| crystal | symmetry | theory | result |
|---|---|---|---|
| BaSe₄SiSr | P2₁/m, #11 | r2SCAN+rVV10 | hole effective mass along the b axis 0.26 m0; hole effective mass at 3 degrees from the direction perpendicular to the bc plane 4.3 m0; hole mass 3° off the c-axis 17 m0 |
| NaCr5Se8 | C2/m | r2SCAN | 11 component of the elastic stiffness tensor in Voigt notation 85.5 GPa; 12 component of the elastic stiffness tensor in Voigt notation 28.8 GPa; 13 component of the elastic stiffness tensor in Voigt notation 36.3 GPa; 22 component of the elastic stiffness tensor in Voigt notation 121 GPa; 23 component of the elastic stiffness tensor in Voigt notation 28.1 GPa; 33 component of the elastic stiffness tensor in Voigt notation 75.8 GPa |